Calculated properties

| Compound | Symmetry | Case | Functional | Result |
|---|---|---|---|---|
| tetragonal GeMoO4 | I41md | - | r2SCAN+U | modulus of elasticity in shear 111 GPa; elastic modulus 289 GPa |
| L12 Tl3La | - | - | DFT-r2SCAN | high-energy cut-off of the phonon spectrum 15 meV |
| trigonal Zr6N | P-31m | (2-1-11) face | r2SCAN+rVV10 | γ_surf 1.98 J/m2 |
| tetragonal HgLiPO4 | P-421m | at 600 K | r2SCAN+rVV10 | median mean free path of heat-carrying phonons 7.3 nm; median group speed of heat-conducting phonon modes 2.2 km/s; median lifetime of the phonons responsible for heat conduction 3.9 ps |